Computed values

We ran self-consistent phonons (a learned potential corrected by r²SCAN, on DFT's structure as the potential relaxed it when warm) on Ag3Hg2AsI4 in I-4m2, No. 119 (temperature: 600) and found that its SCPH vibrational entropy S_vib at 600 K (r2SCAN-corrected potential) is 718 J/(mol K) and its anharmonicity measure σ^A at 600 K without zero-point motion (SCPH, r2SCAN-corrected potential) is 0.55.